HSE06 hybrid DFT gives wurtzite indium monoarsenide a cell volume V of 113.7 Å³, a number of atoms in the cell of 4 and a volume per atom of 28.42 Å³.